Simulation summary

[r2SCAN] Hf3MnIr2 (P4/mmm): calculated bandgap = 0.00 eV
[HSE06] Sr3TaN3 (#63), constrained to the Ca3TaN3 lattice: calculated bandgap = 1.49 eV